DFT results

When tetragonal sodium dihydrogen phosphide (NaPH₂) (No. 82) is calculated with r2SCAN, the volume of the unit cell is 640.0 Å³, the number of formula units Z is 8 and the volume per atom is 20.00 Å³.

When cubic rubidium lithium yttrium chloride (Rb₂LiYCl₆) (No. 225) is calculated with r2SCAN, the volume of the unit cell is 1100 Å³ and the number of formula units Z is 4.

We ran PET-OMat-S (machine-learned potential) on tetragonal Sr-La-Ga compound SrLa₂Ga₃ (No. 123) and found that its volume of the unit cell is 167.4 Å³, its number of atoms in the cell is 6 and its volume per atom is 27.90 Å³.

We ran SCAN+rVV10 on cubic palladium dioxide (PdO₂) (No. 205) and found that its volume of the unit cell (12 atoms) is 131.1 Å³ and its volume per atom is 10.93 Å³.

When Ir3Ni (P4/mmm) is calculated with r2SCAN, the volume of the unit cell (Z = 1) is 53.22 Å³.

We ran r2SCAN+D3(BJ) on monoclinic tantalum tin sulfide (TaSnS₄) (No. 11) and found that its volume of the unit cell is 255.9 Å³ and its number of formula units Z is 2.

We ran PBE on α-titanium (No. 194) and found that its volume of the unit cell is 34.73 Å³ and its number of atoms in the cell is 2.

When Cs3Ga3As4O12 (P-43m) is calculated with r2SCAN+rVV10, the volume of the unit cell (Z = 1) is 490.8 Å³ and the volume per atom is 22.31 Å³.

When tetragonal hafnium niobium oxide (Hf₃NbO₈) (No. 115) is calculated with r2SCAN, the volume of the unit cell is 130.1 Å³, the number of atoms in the cell is 12 and the volume per atom is 10.84 Å³.

We ran PBEsol on Pd (Fm-3m) and found that its volume of the unit cell (4 atoms) is 58.17 Å³.

We ran r2SCAN on rhombohedral nickel oxide (Ni₆O₇) (No. 148) and found that its volume of the unit cell (hexagonal axes, Z = 3) is 365.0 Å³.

We ran PBE on hexagonal indium lead nitride (InPb₂N) (No. 194) and found that its volume of the unit cell (Z = 2) is 192.5 Å³.